Calculated properties

| formula | symmetry | functional | net magnetic moment [μB per formula unit] |
|---|---|---|---|
| CuRu | Fd$\bar{3}$m, no. 227 | DFT-r2SCAN | 0.83 |
| Nb7C3N6 | P-31m | DFT-r2SCAN | 0.00 |